Computed values

formula	space group	case	method	remark	result
Cu2CdCl4	P-42m	-	r²SCAN	-	hull distance 68 meV atom⁻¹; cohesive energy per atom 2.88 eV atom⁻¹; ρ 3.87 g/cm^3
InAl4N5	Imm2	-	PET-OMAD-S (machine-learned potential)	-	Debye temperature derived from elastic moduli 695.3 K
CaAg2GeF8	P2/m	-	r²SCAN	-	elastic constant C46 1.4 GPa
Ca₂Sr₅	C2/m	barium incorporated on the calcium sublattice, 1 out of 8	GGA-PBEsol	-	substitution energy E_sub 0.00 eV
BCo₆Sn₄	P6₃/mmc	-	r²SCAN	-	electronic density of states N(EF) with SO coupling 0.37 per eV per atom
NaO₂Y	C2/c	-	G0W0 from r2SCAN (with r2SCAN's spin-orbit coupling added)	-	theoretical direct bandgap Eg,dir (G0W0 with SOC) 6.82 eV; theoretical Eg,dir − Eg (G0W0+SOC) 0.00 eV
Ag₂BF₆	Pmc2₁	-	r²SCAN	-	theoretical full band gap of the gapped spin channel 3.56 eV
scandium trialuminide (111) [Pm3̄m]/tellurium dioxide (101) [P4₁2₁2] contact	-	-	r2SCAN+rVV10 with HSE06 band edges	this method failed a lab check: a barrier's change between two metals on one substrate	φBn 0.41 eV; φBp 3.71 eV
Al4PAs3	Pmm2	-1.5% uniaxial strain along [001]	GGA-PBEsol	-	frequency of the lowest Γ-point optical mode (negative values denote imaginary frequencies) 85.32 1/cm; Tr(κL)/3 at 300 K 42.92 W/(m·K); orientation-averaged phonon thermal conductivity at 300 K for isotopically pure material 42.92 W/(m·K)
IrZn₃	I4/mmm	-	r²SCAN	-	real part of the dielectric constant at a wavelength of 633 nm 2.5; imaginary permittivity ε″ at 633 nm 12
Sc2SbO	Pmmn	-	r²SCAN	-	incompressibility 103 GPa
BrSe₂	C2/m	-	r2SCAN+D3(BJ)	-	frequency of the lowest Γ-point optical mode (negative values denote imaginary frequencies) -59.48 1/cm